DFT results

copper vanadium oxide (Cu$_2$VO$_5$) [P-1] by DFT (r2SCAN) => cell volume per atom 11.0 Å³/atom